tetragonal IrMn2 [P4/mmm] was studied in r2SCAN, where its crystallographic density Dx equals 12.06 g/cm³, its formation energy with respect to competing phases equals 13 meV/atom, its cohesive energy per atom equals 4.93 eV atom⁻¹ and its DOS at EF equals 0.48 per eV per atom.
rhombohedral Mg4P2Te [R-3m] was studied in HSE06, where its net magnetization equals 0.0 μ_B/atom.